Computed values

When AgZnCdGaTe4 (Pm, monoclinic) is calculated with LDA+U, the mixing enthalpy with respect to Pm AgCd2GaTe4 and Pm AgZn2GaTe4 is -1.368 meV/atom.